* Li2NbVS4 in P-6m2: PET-OMat-S (machine-learned potential) volume per atom 15.2 Å³/atom
* Ga2ZnAuBa in I-4m2, tetragonal: r²SCAN first-neighbor distance r(Au–Ga) 2.65 Å, first-neighbor distance r(Zn–Ga) 2.65 Å, first-neighbor distance r(Ba–Au) 3.50 Å
* Ag2GeP2 in I-42d, tetragonal, conduction-band electrons: r2SCAN with spin–orbit coupling (remark: The undoped crystal's own electrons and holes change the coefficient by 10 μV/K or more up to 10¹⁹ per cm³ at 300 K, up to 10¹⁹ at 600 K and up to 10²⁰ at 900 K, and the second set's often at heavier doping and lower temperature too. Those values hang on the overlap, and on giving electrons and holes the same relaxation time. r2SCAN can close a real gap. HSE06 gives these bands a gap of 0.19 eV) S (900 K, doping 1e+18 cm⁻³) -18 uV/K, S (900 K, doping 1e+19 cm⁻³) -45 uV/K, S (900 K, doping 1e+20 cm⁻³) -99 uV/K
* AlInMnCrTi4 in R3m, rhombohedral: r²SCAN volume per atom 16.7 Å³/atom
* AgBiS2 (silver bismuth disulfide) in R-3m, rhombohedral, Bi vacancy, under the most favorable growth conditions for the defect: r2SCAN with HSE06 band edges formation energy at the VBM for charge state +1 0.94 eV, formation energy at the VBM for charge state -1 1.82 eV, formation energy at the VBM for charge state -3 1.89 eV
* Se2S in P1, triclinic, holes: HSE06 with spin–orbit coupling S (300 K, doping 1e+18 cm⁻³) 620 uV/K, S (300 K, doping 1e+19 cm⁻³) 423 uV/K, S (300 K, doping 1e+20 cm⁻³) 231 uV/K, S (300 K, doping 1e+21 cm⁻³) 88 uV/K
* MgSm2Ge2 in P4/mbm, tetragonal: r²SCAN size of the Ge NMR quadrupolar coupling CQ 43.3 MHz, highest nuclear quadrupole resonance frequency of germanium 6.65 MHz
* MgGa2Se4 (magnesium gallium selenide) in I-42m, tetragonal: EV93 hole eff. mass (directional harmonic avg.) 0.745 m_e
* Al3GaZn4Ca2 in P-4m2, tetragonal: r²SCAN orbital-resolved DOS at EF for Ca 3d (eV⁻¹ per Ca atom) 0.36, orbital-resolved DOS at EF for Zn 3d (eV⁻¹ per Zn atom) 0.013, orbital-resolved DOS at EF for Ga 4s (eV⁻¹ per Ga atom) 0.045, orbital-resolved DOS at EF for Ga 4p (eV⁻¹ per Ga atom) 0.36, orbital-resolved DOS at EF for Al 3p (eV⁻¹ per Al atom) 0.52
* Hf3SiN in Cmcm, orthorhombic: r²SCAN ρ_calc 12.13 g/cc, energy above the lowest-energy combination of other phases -6 meV atom⁻¹, E_coh per atom 6.96 eV atom⁻¹, electronic density of states at the Fermi level N(EF) 0.40 per eV per atom
* Sn3HgSbP in P21/m, monoclinic: r2SCAN+rVV10 calculated Eg^SOC 0.00 eV
* cubic SiGe (110) on tetragonal AlGaAs2 (112) [zincblende (110)], lattice match 2: r2SCAN+rVV10 with dielectric-dependent hybrid r2SCAN band edges (remark: not checked against measurements) band offset VBM(SiGe) − VBM(AlGaAs2) 0.65 eV, band offset CBM(SiGe) − CBM(AlGaAs2) -0.19 eV